r²SCAN+rVV10 predicts that tetragonal W2Fe2GaSb (I-42d) has a K0 of 220 GPa.

r²SCAN+rVV10 predicts that Pb(111) on BaO-ended BaZrO3(001) (cubic perovskite structure) (remark: this method failed a lab check: a work of adhesion's change between two substrates) has a work of separation (WoS) of 0.49 J m-2, a work of adhesion (limited to the metal's work of cohesion) of 0.49 J m-2 and a contact angle of 87 deg.

r²SCAN with HSE06 band edges gives interstitial H in Ca6HfO8 (Fm-3m) (in the growth that favours it most) an E_form at the VBM (q = +1) of -2.00 eV, an E_form at the VBM (q = 0) of 2.98 eV and an E_form at the VBM (q = -1) of 6.28 eV.

r2SCAN meta-GGA gives the (103) tetragonal BaIr2B2 surface (I4/mmm) (terminated by Ir over B) a surface relaxation Δz of the outer Ir atoms (relative to the slab center, outward positive) of -0.43 angstrom.

r2SCAN meta-GGA gives the (11-2) monoclinic La2Si3O9 surface (C2/m) (terminated by O over O and 2 O, from the bulk band edges) a surface ionisation energy of 7.24 eV.

r2SCAN meta-GGA predicts that hexagonal Dy2OSeF2 (P63/m) (remark: 4f levels left out) has a theoretical E_gap of 3.36 eV.

r2SCAN meta-GGA gives monoclinic IrSb2 (P21/c) (at 300 K) a percentage ratio of third-order to harmonic forces under classical thermal sampling of 13, a percentage contribution of four-phonon processes to the scattering of heat-carrying phonons of 4 and a percentage of lattice thermal conductivity from wave-like tunnelling of 0.00.

HSE06 hybrid DFT predicts that beta-TaNO (P21/c) has a theoretical widest band gap in the vicinity of the Fermi level of 3.164 eV and a theoretical energy gap between occupied and unoccupied states of 3.164 eV. In experiments on it, the band gap is 2.5 eV.

PET-OMAD, harmonic, on a structure that the potential relaxed and DFT didn't predicts that bismuthinite (Bi2S3) (Pnma) (remark: without LO-TO splitting) has a highest-frequency Γ mode without LO–TO splitting of 286 cm-1.

r2SCAN meta-GGA gives hexagonal Y3Ti3Rh9Si2 (P-62m) an average Bader charge of Y of 1.73 e, an average Bader charge of Ti of 1.46 e, an average Bader charge of Rh of -1.21 e and an average Bader charge of Si of 0.65 e.

r²SCAN+rVV10 gives monoclinic Li3Sm2YTe6 (C2/m) an electron effective mass m* of 0.39 m_e.

DFT-LDA predicts that monoclinic Ti2SnPtS8 (P2/m) (+1% biaxial strain in the (001) plane) has a density of states within about 0.4 eV of the Fermi energy of 0.268 states/eV per atom.